Computed values

rhombohedral PdBrF in R-3m, rhombohedral; HSE06 hybrid DFT; calculated bandgap energy 2.19 eV
C15 TiCr2, +2.4% strain along the [111] axis, no transverse cell relaxation; r2SCAN meta-GGA; calculated bandgap energy 0.00 eV